DFT results

GaN5Sr6 (P6_3/mcm, #193), Ga 2p3/2 core level; DFT-HSE06; E_B measured from E_VBM 1112.64 eV
tetradymite (Bi2STe2) (R-3m, #166), Te 3d5/2 core level; DFT-HSE06; E_B measured from E_VBM 568.96 eV
montroydite (HgO) (Pnma), O 1s core level, reference: IrO2, in space group 136; DFT-r2SCAN; E_B measured from E_VBM 528.52 eV; BE shift -1.48 eV; initial-state shift -2.03 eV; final-state relaxation component of ΔBE 0.54 eV
Ba5Nb4O15 (P-3m1), Nb 3d core level, reference: niobium, in space group 229; DFT-r2SCAN; E_B measured from E_VBM 204.45 eV; BE shift 2.15 eV; initial-state shift 0.31 eV; final-state relaxation component of ΔBE 1.84 eV
AlHf2Pd2Sb (I-42d, #122), Hf 4f7/2 core level; DFT-HSE06; E_B measured from E_VBM 14.98 eV
IrO6PtSr2 (C2/m, #12), Pt 4f7/2 core level; DFT-HSE06; E_B measured from E_VBM 70.33 eV
InMgMoO4 (Imma, #74), In 3d core level, reference: indium, in space group 139; DFT-r2SCAN; E_B measured from E_VBM 444.60 eV; BE shift 0.70 eV; initial-state shift -0.94 eV
hexagonal Gd2O3, O 1s core level; DFT-HSE06; E_B measured from E_VBM 526.12 eV